Task: estimate the r²SCAN result for ZnPd4Ca5 (No. 123).
Answer: ΔHf -0.58 eV atom⁻¹

Task: estimate the HSE06 result for In2AlPAs2 (P3m1).
Answer: calculated VBM–CBM gap 1.20 eV